Simulation summary

compound; space group; system; theory; remark; result
Ni2W(CN)8; I4/mcm; V_W^{×}, W-rich conditions; r2SCAN meta-GGA; -; ΔE_f 6.32 eV
CuAlCOCl4; P-1; -; r²SCAN+rVV10; without LO-TO splitting; highest optical phonon frequency at Γ 2159 cm^-1